Zn3Mo3N (space group Fd-3m) by DFT (PBEsol) → E_form -0.26 eV atom⁻¹
ordered Mg0.5Zn2.5Ti2 (space group P4/mmm) by DFT (r2SCAN) → incompressibility 101 GPa
In2PdHf6 (space group P-62m) by DFT (r2SCAN) → Re εr at 633 nm wavelength 3.2, dielectric loss factor ε″ at 633 nm wavelength 20
PdIrLa4Te2 (space group P2/m) by r2SCAN+rVV10 → E_form -1.28 eV atom⁻¹
MoCu6Al (space group P4/mmm) by PET-OMat-S (machine-learned potential) → minimum optical phonon frequency ω_min at the Γ point (imaginary modes negative) -51.29 1/cm
La2AgAu3 (space group Fmmm) by DFT (r2SCAN) → bulk resistivity times mean free path along the axis where the product is largest 18.6 ×10⁻¹⁶ Ω m²
Cr(110) on TaN(001) (rock salt structure) by r2SCAN+rVV10 → Young's contact angle 85.9 deg, metal–substrate distance 2.26 Å
Na2H4InO4I (space group P4/nmm) by DD-RSH-CAM → theoretical min. direct gap 6.223 eV